When ErAcNpO6 (space group P-31c) is calculated with r2SCAN, the absolute local spin moment on Np with SOC included and 4f moments omitted is 0.97 Bohr magnetons and the net non-4f spin moment including spin–orbit interaction is 0.94 μB per formula unit.